Simulation summary

DFT-r2SCAN gives molybdic oxide [#33] an electron-phonon contribution to the band gap temperature coefficient at 300 K (fixed lattice) of -0.70 meV/K, a constant-volume zero-point band-gap renormalisation of -516 meV and a constant-volume vibrational band-gap renormalisation at 300 K of -650 meV.
DFT-r2SCAN predicts that Y6MoO12 [#148] has a dE_g/dT due to thermal expansion at 300 K of 0.04 meV/K, a lattice expansion contribution to the zero-point renormalization of the band gap of 12 meV and an implicit (lattice dilation) shift of Eg at 300 K from its static-lattice value of 20 meV.